- YWN3 (Pmc21): r²SCAN (remark: signs depend on the cell's orientation) piezoelectric strain coefficient (d15) 12.6 pC/N, piezoelectric strain coefficient (d24) 9.1 pC/N, piezoelectric strain coefficient (d31) -5.2 pC/N, piezoelectric strain coefficient (d32) -1.5 pC/N, piezoelectric strain coefficient (d33) 20.7 pC/N